crystal & space group & system & method & remark & result \\
\hline
TiSnO$_4$ & I4$_1$md & Ti 2p XPS peak, reference: titanium, in space group 194 & r2SCAN & - & binding energy relative to the valence band maximum 456.01 eV; binding energy shift ΔE$_B$ 2.21 eV; core-level shift excluding final-state screening 0.47 eV; final-state contribution to the core-level shift 1.74 eV \\
FeCo$_4$Ge$_3$ & P4/mmm & - & rev-vdW-DF2 & doubtful: it includes the strain energy of another functional's geometry & E$_{form}$ -0.04 eV per atom \\
Mo$_2$VSe$_5$Te & Cm & 2D sheet, 1 layer & r2SCAN+D3(BJ) & - & cleaving energy 0.44 J m⁻² \\
amorphous C84H11Si5 at 2.723 g/cm³ & - & - & r2SCAN+rVV10 & a learned potential made the glass & cell pressure 6.9 GPa \\